First-principles data

Task: estimate the r2SCAN+SOC result for negative charge carriers (e⁻) in SnCu2BaSe4 (Ama2, orthorhombic) (remark: The undoped crystal's own electrons and holes change the coefficient by 10 μV/K or more up to 10¹⁸ per cm³ at 900 K, and the second set's often at heavier doping and lower temperature too. Those values hang on the gap, and on giving electrons and holes the same relaxation time. r2SCAN usually makes a gap too narrow).
Answer: (S²σ/τ)_max at T = 300 K subject to abs(S) ≥ 100 μV/K 2.6 ×10¹⁰ W/(m K² s)